Computed values

MnPd<sub>6</sub>Cu (P4/mmm, #123)
functional: r²SCAN
volume dependence of the magnetic moment, ∂ln m/∂ln V: 0.30
bulk modulus: 169 GPa